Simulation summary

r²SCAN+rVV10 with HSE06 band edges gives Pm-3m PbTiO3(100) on F-43m BN(100) a hole barrier from PbTiO3 into BN of -0.70 eV and an electron barrier from BN into PbTiO3 of -3.78 eV.
r²SCAN+rVV10 with HSE06 band edges predicts that P-3m1 SnSe2(0001) on Cm ScAl3N4(010) [wurtzite (11-20)] has a hole barrier from SnSe2 into ScAl3N4 of 0.180 eV and an electron barrier from ScAl3N4 into SnSe2 of -3.59 eV.
r²SCAN+rVV10 with HSE06 band edges gives P42/mnm TiO2(110) on P63mc AlN(10-10) a hole barrier from TiO2 into AlN of -0.59 eV and an electron barrier from AlN into TiO2 of -2.86 eV.
r²SCAN+rVV10 with HSE06 band edges gives the cubic GaP(110)/rhombohedral TiNb3O6(10-11) heterointerface a hole barrier from GaP into TiNb3O6 of 0.194 eV and an electron barrier from TiNb3O6 into GaP of 1.06 eV.
r²SCAN+rVV10 with HSE06 band edges gives the orthorhombic Ag2BaSnS4(001)/hexagonal CdS(11-20) heterointerface a hole barrier from Ag2BaSnS4 into CdS of 1.32 eV and an electron barrier from CdS into Ag2BaSnS4 of 0.45 eV.
r²SCAN+rVV10 with HSE06 band edges predicts that Fm-3m LiF(100) on I41/amd NbBO4(110) has a hole barrier from LiF into NbBO4 of -1.10 eV and an electron barrier from NbBO4 into LiF of 6.44 eV.
r²SCAN+rVV10 with HSE06 band edges gives the tetragonal SrO2(001)/rhombohedral CaGa2As2(10-14) heterointerface a hole barrier from SrO2 into CaGa2As2 of -2.86 eV and an electron barrier from CaGa2As2 into SrO2 of 1.44 eV.
r²SCAN+rVV10 with HSE06 band edges gives Pnma Sr2Sn(001) on P-4m2 Si3Ge(210) [diamond structure (310)] a hole barrier from Sr2Sn into Si3Ge of 0.11 eV and an electron barrier from Si3Ge into Sr2Sn of -0.19 eV.
r²SCAN+rVV10 with HSE06 band edges predicts that I4/mcm TlInSe2(211) on Fm-3m MgO(100) has a hole barrier from TlInSe2 into MgO of 2.25 eV and an electron barrier from MgO into TlInSe2 of -3.50 eV.
HSE gives I-42d CuAlTe2(103) on I-42d AgAlSe2(103), fit 3 (remark: not checked against measurements) a hole barrier from CuAlTe2 into AgAlSe2 of 1.05 eV and an electron barrier from AgAlSe2 into CuAlTe2 of 0.85 eV.
r²SCAN+rVV10 with HSE06 band edges gives the trigonal SnSe2(0001)/triclinic CaGe2O5(100) heterointerface a hole barrier from SnSe2 into CaGe2O5 of 2.19 eV and an electron barrier from CaGe2O5 into SnSe2 of -1.22 eV.
r²SCAN+rVV10 with HSE06 band edges predicts that the rhombohedral RbHoS2(0001)/rhombohedral Al2O3(0001) heterointerface (remark: 4f levels left out) has a hole barrier from RbHoS2 into Al2O3 of 2.62 eV and an electron barrier from Al2O3 into RbHoS2 of -2.42 eV.
r²SCAN+rVV10 with HSE06 band edges predicts that the orthorhombic LiB3O5(100)/rhombohedral LaAlO3(11-20) heterointerface has a hole barrier from LiB3O5 into LaAlO3 of -1.24 eV and an electron barrier from LaAlO3 into LiB3O5 of 1.94 eV.
r²SCAN+rVV10 with HSE06 band edges predicts that the cubic SiGe(110)/rhombohedral MoS2(0001) heterointerface has a hole barrier from SiGe into MoS2 of 0.43 eV and an electron barrier from MoS2 into SiGe of 0.02 eV.
r²SCAN+rVV10 with HSE06 band edges gives the tetragonal Cu2CdGeSe4(001)/orthorhombic Sb2Se3(100) heterointerface a hole barrier from Cu2CdGeSe4 into Sb2Se3 of 0.65 eV and an electron barrier from Sb2Se3 into Cu2CdGeSe4 of 0.14 eV.
r²SCAN+rVV10 with HSE06 band edges gives the trigonal MgAl2C2(10-11)/orthorhombic Sr2Si(001) heterointerface a hole barrier from MgAl2C2 into Sr2Si of -0.40 eV and an electron barrier from Sr2Si into MgAl2C2 of 1.34 eV.
r²SCAN+rVV10 with HSE06 band edges predicts that the cubic CrN(100)/orthorhombic CaZrO3(010) heterointerface has a hole barrier from CrN into CaZrO3 of 2.71 eV and an electron barrier from CaZrO3 into CrN of -1.31 eV.
r²SCAN+rVV10 with HSE06 band edges gives the rhombohedral BaSiF6(10-10)/cubic antiperovskite Na3OCl(100) heterointerface a hole barrier from BaSiF6 into Na3OCl of -4.46 eV and an electron barrier from Na3OCl into BaSiF6 of 2.19 eV.
r²SCAN+rVV10 with HSE06 band edges predicts that the tetragonal SnF4(001)/cubic AlAs(100) heterointerface has a hole barrier from SnF4 into AlAs of -5.10 eV and an electron barrier from AlAs into SnF4 of -1.53 eV.
r²SCAN+rVV10 with HSE06 band edges predicts that P63/mmc K3As(0001) on P-4m2 InGaP2(100) [zincblende (110)] has a hole barrier from K3As into InGaP2 of 0.75 eV and an electron barrier from InGaP2 into K3As of -0.31 eV.
r²SCAN+rVV10 with HSE06 band edges predicts that the rhombohedral BaTiO3(11-20)/orthorhombic ScAlN2(110) [wurtzite (10-10)] heterointerface has a hole barrier from BaTiO3 into ScAlN2 of -1.89 eV and an electron barrier from ScAlN2 into BaTiO3 of -2.44 eV.
r²SCAN+rVV10 gives the cubic GaP(110)/tetragonal CuGaSe2(110) heterointerface a hole barrier from GaP into CuGaSe2 of -0.50 eV.
r²SCAN+rVV10 with HSE06 band edges predicts that the orthorhombic perovskite NaMgF3(001)/tetragonal BaSrTi2O6(100) [perovskite (110)] heterointerface has a hole barrier from NaMgF3 into BaSrTi2O6 of -3.16 eV and an electron barrier from BaSrTi2O6 into NaMgF3 of 3.15 eV.
r²SCAN+rVV10 with HSE06 band edges predicts that the orthorhombic Ag2GeO3(011)/tetragonal InGaSb2(100) [zincblende (110)] heterointerface has a hole barrier from Ag2GeO3 into InGaSb2 of -1.38 eV and an electron barrier from InGaSb2 into Ag2GeO3 of -0.25 eV.